compound, space group, case, functional, remark, volume per atom [Å³/atom]
WNb3C2N2, P3m1, -, r2SCAN meta-GGA, -, 11
Sc5Ag4Au, P4/mmm, -, r2SCAN meta-GGA, -, 20
NaRuF6, R-3, +1% (0001) biaxial strain, GGA-PBEsol, doubtful: two programs disagree under PBEsol, 17
In5SnSb3Te, C2221, -, r2SCAN+rVV10, -, 35
SrMn(CO3)2, P63/mmc, -, r2SCAN+U, -, 14
V4SiSnC2, P-6m2, -, GGA-PBEsol, -, 12
Ag2MgSiSe4, I-42m, -, HSE06 hybrid DFT, -, 25
AuMnS2, P2/c, -, PET-OMat-S (machine-learned potential), -, 18
MoPd4, R-3m, -, SevenNet-0 (machine-learned potential), -, 15
Na2TaNbN4, P2/m, -, r2SCAN meta-GGA, -, 12
Co7Pt, P-6m2, -, r2SCAN meta-GGA, -, 11
Mn2OsSi, Pmmm, -, GGA-PBEsol, doubtful, 12